DFT results

Compound	Symmetry	Case	Theory	Remark	ΔHf (EF = E_VBM + Eg/2) [eV]
olivine-type calcium thiosilicate	-	Al_Si defect, in the growth that favours it most	r2SCAN with HSE06 band edges	-	-0.02
ordered BaZr0.5Ti0.5O3	Fm-3m, No. 225	V_Ba defect, in the growth that favours it most	r2SCAN with HSE06 band edges	-	1.24
DyBi2O4I	P4/mmm, No. 123	H_i defect, in the growth that favours it most	r2SCAN with HSE06 band edges	further charges may be stable	0.62
yttrium oxytungstate	P2_12_12_1, No. 19	F_O defect, site 4a at 0.08 0.84 0.03, in the growth that favours it most	r2SCAN with HSE06 band edges	-	-0.69
Ag3TaS4	P-43m, No. 215	W_Ta defect, in the growth that favours it most	r2SCAN+rVV10 with HSE06 band edges	-	1.83
InAsS3	Pnma, No. 62	Mg_In defect, in the growth that favours it most	r2SCAN+rVV10 with HSE06 band edges	-	0.93
zinc-blende MgSe	F-43m	Sc on Mg's site, in the growth that favours it most	r2SCAN+rVV10 with HSE06 band edges	further charges may be stable	0.09
Y3BiSe6	P2_1/m, No. 11	V_Se defect, site 2e at 0.38 0.25 0.53, in the growth that favours it most	r2SCAN+rVV10 with HSE06 band edges	further charges may be stable	1.29
Hg2CdZnS4	I-42m	F on S's site, in the growth that favours it most	r2SCAN with HSE06 band edges	further charges may be stable	0.39
ordered Cd0.2Zn0.8Te0.8Se0.2	Imm2, No. 44	N_Te defect, site 4d at 0 0.3 0.28, in the growth that favours it most	r2SCAN+rVV10 with HSE06 band edges	-	1.82
AgHg2AlS4	I-42m, No. 121	Sr_Ag defect, in the growth that favours it most	r2SCAN with HSE06 band edges	-	0.57
Ga2TeS2	Cc	S vacancy, site 4a at 0.19 0.09 0.61, in the growth that favours it most	r2SCAN+rVV10 with HSE06 band edges	-	0.94
K3Na2SnP3	Cmce, No. 64	Mg_Na defect, site 8d at 0.24 0 0, in the growth that favours it most	r2SCAN+rVV10 with HSE06 band edges	further charges may be stable	0.19
Cu2HgSnTe2Se2	C2, No. 5	V_Te defect, in the growth that favours it most	r2SCAN+rVV10 with HSE06 band edges	further charges may be stable	1.27
SrSc2S4	Pnma, No. 62	S_i defect, in the growth that favours it most	r2SCAN with HSE06 band edges	further charges may be stable	1.45
S2 Sn1	#227	Nd substituting for Sn, under the most favorable growth conditions for the defect	r2SCAN with HSE06 band edges	further charges may be stable	1.82